Computed values

formula; space group; system; functional; remark; result
Ag2 Br2 Cl3 Cs3(1 0 0) surface; I4/mmm; film 10.2 angstroms in thickness; r²SCAN; -; surface formation energy 0.15 J/m^2
B6 Ga1 O12 P1 Zn3; R3m; -; r²SCAN; -; "electron–LO-phonon coupling constant αe 1.64; electron-polaron binding energy Eb 142 meV; polaronic electron mass 0.80 m_e; valence-band Fröhlich constant 4.33; hole polaron stabilization energy 392 meV"
Ba2 O7 Si2 Zn1; C2/c; lithium at the zinc position; HSE06; further charges may be stable; "(0/−) acceptor level above the valence band 0.86 eV; (0/−) acceptor level below the conduction band 5.06 eV"
Cs3Ce2SnS6; C2/m; -; r²SCAN+rVV10; -; atomic volume 30.6 Å³ per atom
SiGe; I212121; -; PBEsol; -; "G_Hill 56.43 GPa; VRH-averaged elastic modulus E 137.5 GPa; isotropic Poisson ratio (VRH) 0.218; calculated Vickers hardness (empirical relation) 8.521 GPa; aggregate compressional wave velocity VP 6.312 km s⁻¹"
Bi2 O7 Y2; Fd-3m; -; r²SCAN; -; "volume-normalized absorption cross section of a small nanosphere in water (400–700 nm) 4.6 μm²/μm³; volume-normalized absorption cross section of a small nanosphere in water (700–1350 nm) 0.28 μm²/μm³"
Co1 Rh1 Ta1; P6_3/mmc; -; r²SCAN; -; lowest optical-branch frequency at the BZ center (negative for an imaginary mode) 73.75 cm⁻¹
Cu1 F4 Sr1(1 1 2) surface; I4/mcm; F termination above 2 F, F and Sr2Cu2; r²SCAN; -; surface formation energy 0.65 J/m^2
Nb2 Rh3 Ta1; P4/mmm; -; PBEsol; -; "C33 412.4 GPa; C44 115.5 GPa; direction-averaged Drude plasma frequency 7.253 eV; free-carrier plasma energy in the ab plane 7.344 eV; bare c-axis plasma frequency ωp,c 7.067 eV; ρ × λ (directional average) 6.152 10⁻¹⁶ Ω m²"
Ba4 Hf1 O6; R-3c; -; r²SCAN; -; "rms atomic displacement of barium per Cartesian direction at 0 K 0.038 angstrom; rms atomic displacement of hafnium per Cartesian direction at 0 K 0.029 angstrom; rms atomic displacement of oxygen per Cartesian direction at 0 K 0.063 angstrom"
Ba1 P2; Pc; -; r²SCAN+rVV10; -; "modulus of elasticity in shear 23.8 GPa; elastic modulus (E) 59.1 GPa; Poisson's ratio (μ) 0.24; volumetric mass density 4.14 g/cm³; B 37.8 GPa; universal anisotropy index A^U 0.36"
Br1 Cl1 N1; P-1; +1.6% isotropic strain within the (100) plane; rVV10; -; lowest optical-branch frequency at the BZ center (negative for an imaginary mode) 37.55 cm⁻¹